DFT results

1. Al5Mg7La in Imm2: DFT (r2SCAN) smallest aluminum–aluminum separation d_min 2.80 angstrom, minimum Mg–Al interatomic distance 2.85 angstrom, smallest magnesium–magnesium separation d_min 2.91 angstrom, minimum La–Mg interatomic distance 3.39 angstrom
2. Ag8In3 in C2/m: DFT (r2SCAN) bulk modulus B 90 GPa
3. FeTe6O13 in P-1: r2SCAN+U electron occupation of the 3d subshell per iron atom 6.1, centroid of the occupied Fe 3d PDOS (E_VBM = 0) -3.26 eV, electron occupation of the 5s subshell per tellurium atom 1.4, centroid of the occupied Te 5s PDOS (E_VBM = 0) -9.58 eV, electron occupation of the 5p subshell per tellurium atom 1.9, centroid of the occupied Te 5p PDOS (E_VBM = 0) -5.73 eV
4. α-PbO2-type tin(IV) oxide, p-type carriers: r2SCAN+SOC maximum PF/τ at room temperature 34 ×10¹⁰ W/(m K² s), maximum PF/τ at 600 K 48 ×10¹⁰ W/(m K² s), maximum PF/τ at 900 K 50 ×10¹⁰ W/(m K² s)
5. CsCl-type AgLa, (1 0 0) surface plane, La termination above Ag and, on the other side, Ag termination above La: DFT (r2SCAN) mean surface energy γ 1.04 J/m2, mean tensile surface stress averaged over in-plane directions 0.5 N/m
6. ZnAg3Ca2 in Fmmm: DFT (r2SCAN) electron occupation of the 4d subshell per silver atom 9.9, barycentre of the filled part of the Ag 4d band referenced to the Fermi energy -5.04 eV, electron occupation of the 3d subshell per zinc atom 10, barycentre of the filled part of the Zn 3d band referenced to the Fermi energy -7.53 eV
7. C11H15N5O3S in P21: r2SCAN+rVV10 average volume per atom 8.8 Å^3/atom
8. Ca2Pd2Pt6P in Amm2: DFT (r2SCAN) calculated electronic band gap E_g with SOC included 0.00 eV
9. HfCu2Te3 in C2/m, Al dopant on a Hf site (Al_{Hf}), at the chemical potential limit most favorable to the defect: r2SCAN with HSE06 band edges defect formation enthalpy with the Fermi energy at midgap 0.52 eV
10. Ga2O3 (gallium sesquioxide) in C2/m, Pd_{i} diffusion, β-phase, q=0: DFT (r2SCAN) barrier to migration in the [0 1 0] direction 0.46 eV, upper bound on the migration barrier in the (2 0 -1) plane 1.98 eV, upper bound to the energy barrier for migration in three dimensions 2.47 eV
11. SrZrO3 (strontium zirconium trioxide) in R-3c: DFT (r2SCAN) electron density-of-states effective mass 0.85 m0, N_C (300 K) 2e+19 cm⁻³, energy distance from the lowest conduction band to the next 0.07 eV, hole effective mass 2.9 m0, density of states effective mass of holes 9.3 m0, VB effective density of states at room temperature 7.1e+20 cm⁻³
12. RuTlCsO4 in I-4: r2SCAN+rVV10 shifted to the HSE06 gap long-wavelength limit of the optical refractive index n_∞ 1.90, high-frequency dielectric constant ε_∞ 3.60, 589 nm refractive index 2.10, Δn(λ → ∞) 0.034, birefringence at a wavelength of 589 nm 0.015, direct optical absorption onset E_onset at 1 μm⁻¹ 2.30 eV
13. AuAgBa2O4 in C2/m: DFT-PBEsol hole effective mass m_h* harmonically averaged over directions 1.120 m0, Hill-averaged shear modulus G_H 22.30 GPa, E_VRH 61.22 GPa, Poisson's ratio ν_H in the Hill approximation 0.373, polycrystalline P-wave velocity 3.782 km/s
14. Pd4Ti2ZrAs4 in Pm: DFT (r2SCAN) shear modulus 51.4 GPa, Young's modulus 137 GPa, Poisson ratio 0.33, crystallographic density D_x 7.96 g/cm³, bulk modulus 133 GPa, elastic anisotropy index Aᵁ 0.32
15. SrLaAsSe in R3m, at 300 K: r2SCAN+rVV10 median phonon mean free path for heat conduction 42 nm, median group velocity of heat-carrying phonons 1.9 km/s, median relaxation time of heat-carrying phonons 21 ps
16. CrErTeO6 in P-31c: r2SCAN+U (remark: 4f levels left out) formation energy relative to the convex hull 0.0 meV/atom, crystallographic density D_x 6.78 g/cm³, net moment of the non-4f electrons 0.00 μB per formula unit, E_form (SOC) -2.418 eV atom⁻¹
17. InSn3Se4 in P4/mmm: r2SCAN+rVV10 average net Bader charge per In atom 0.86 e, average net Bader charge per Sn atom 0.92 e, average net Bader charge per Se atom -0.90 e
18. PbNa2GeBr6 in R3: r2SCAN shifted to the HSE06 gap+SOC calculated absorption onset relative to the band gap 0.08 eV, direct optical absorption onset E_onset at 10 μm⁻¹ 3.11 eV, coefficient of direct absorption for 589 nm light 0.00 per μm, ideal solar cell efficiency for a 0.5 μm thick absorber with direct absorption only 13.3 %
19. Cl3AsF6 in P21/c: r2SCAN+rVV10 shifted to the HSE06 gap direct optical absorption onset E_onset at 1 μm⁻¹ 3.98 eV, calculated absorption onset relative to the band gap 0.06 eV, direct optical absorption onset E_onset at 10 μm⁻¹ 4.97 eV, coefficient of direct absorption for 589 nm light 0.00 per μm, ideal solar cell efficiency for a 0.5 μm thick absorber with direct absorption only 0.0 %
20. NbKS6 in Cc: DFT (r2SCAN) electron density-of-states effective mass 10 m0, N_C (300 K) 8.3e+20 cm⁻³, energy distance from the lowest conduction band to the next 0.08 eV, hole effective mass 4.3 m0, density of states effective mass of holes 6.1 m0, VB effective density of states at room temperature 3.7e+20 cm⁻³
21. AlInCu2S4 in I-42m, Sn dopant on an In site (Sn_{In}), at the chemical potential limit most favorable to the defect: r2SCAN with HSE06 band edges defect formation energy at the valence band maximum (q = +1) -0.25 eV, defect formation energy at the valence band maximum (q = 0) 0.81 eV, defect formation energy at the valence band maximum (q = -1) 2.26 eV
22. LaPtP in I41md: DFT-PBEsol intrinsic resistivity at 300 K 85.6 uOhm cm
23. the interface of PtSi(110) on Si(111): DFT (r2SCAN) (remark: an idealized interface; this method failed its lab check) electron Schottky barrier height 0.39 eV, p-type Schottky barrier height 0.38 eV
24. C10H14CdN4O4 in P-1: r2SCAN and r2SCAN+rVV10 highest polar LO phonon frequency 3269 cm^-1